Computed values

Ca3Cu2Au4 (C2/m) by DFT-r2SCAN => mean Bader charge (Ca) 1.44 e, mean Bader charge (Cu) -0.12 e, mean Bader charge (Au) -1.02 e
MoAgRbCl6 (P312) by r²SCAN+U+rVV10 => energy above hull 78 meV/atom, density 3.07 g/cm³
SnSrTe2 (P4/mmm), valence-band holes by HSE06 with spin–orbit coupling => Seebeck coefficient at 600 K (doping 1e+18 per cm³) 379 μV/K, Seebeck coefficient at 600 K (doping 1e+19 per cm³) 217 μV/K, Seebeck coefficient at 600 K (doping 1e+20 per cm³) 144 μV/K
BSF (R3m) by rev-vdW-DF2 => volume 13.8 Å³ per atom
BaSi2 (Pnma), Pd substitutional on Si (site 3 of 3), 1 in every 16 substituted by PET-OMat-S (machine-learned potential) => substitution energy 0.52 eV
Rh3Ca2As (R-3m), +0.5% (0001) biaxial strain by DFT-PBEsol => density of states within about 0.2 eV of the Fermi level 0.529 states/eV per atom, energy relative to the unstrained cell 0.624 meV/atom, mean in-plane stress, positive in tension 1.109 GPa
SnLa4SbSe2 (P2/m) by r²SCAN+rVV10 => field gradient Vzz (Sn) 0.78 ×10²¹ V/m², field gradient's asymmetry (Sn) 0.43, field gradient Vzz (Sb) 2.49 ×10²¹ V/m², field gradient's asymmetry (Sb) 0.52, quadrupole coupling size (Sb) 32.6 MHz, highest NQR line (Sb) 9.34 MHz
Co2FeAl (Fm-3m), dilute P solute by DFT-r2SCAN (remark: it replaces Al; with a chemical potential of -1.12 eV for the replaced atom) => heat of solution from its element -1.30 eV
PdK4O4 (I4/m) by DFT-r2SCAN => field gradient Vzz (K) 3.04 ×10²¹ V/m², field gradient's asymmetry (K) 0.21, quadrupole coupling size (K) 4.43 MHz, highest NQR line (K) 2.23 MHz, field gradient Vzz (O) 7.05 ×10²¹ V/m², field gradient's asymmetry (O) 0.84
Cu3Te2Se (Imm2) by DFT-r2SCAN => resistivity times mean free path along worst axis 15.9 ×10⁻¹⁶ Ω m²
AuNa4Cl3 (Pm-3m) by DFT-PBEsol => shear modulus (Hill average) 12.72 GPa, Young's modulus (Hill average) 32.38 GPa, elastic constant C11 51.88 GPa, elastic constant C12 9.66 GPa, elastic constant C44 8.95 GPa
SnCu2BaS4 (C2) by DFT-r2SCAN (remark: without LO-TO splitting) => top optical phonon 372 cm⁻¹